With HSE06, we obtain for Na₂NiRh₂Se₆ (C2/m) a calculated band gap of 0.82 eV. In experiments on ClRb (Fm-3m), the refractive index is 1.479 (at 2000 nm). Calculations on ClRb (P6₃/mmc) with HSE06+BSE yield a binding energy of the lowest direct exciton of 1.025 eV, an energy of the lowest bright exciton of 4.764 eV and a refractive index at 589 nm with excitons of 1.705. With r2SCAN+rVV10, we obtain for BrCa₂P (R3̄m) an electron effective mass of 0.48 m_e. Calculations on Ni₂O₈Te₃ (C2/c) with HSE06 yield an electronic permittivity of 4.13, a refractive index of 2.03, a birefringence of 0.207, a reflectance below the gap of 0.116 and an electronic polarisability of 22.6 Å³ per formula unit. With r2SCAN+rVV10, we obtain for cubic TaN(100)/monoclinic HfZrO₄(001) [ferroelectric hafnia (100)] (remark: this method failed a lab check: work of separation) a work of separation of 2.53 J/m². With r2SCAN, we obtain for InPO₄·2H₂O (P2₁/c) a hole mass (at 2° from a) of 7.4 m_e, a hole mass (along b) of 24 m_e and a hole mass (at 2° from the normal to the ab plane) of 37 m_e. Calculations on Hf4AlC2Se (P-6m2) with r2SCAN yield a nearest neighbours (Hf–C) of 2.27 Å, a nearest neighbours (Hf–Se) of 2.74 Å and a nearest neighbours (Hf–Al) of 3.01 Å. With PET-OMAD-S (machine-learned potential), we obtain for Bi₂CdPb₂ (I4/mmm) a volume of 35.1 Å³/atom.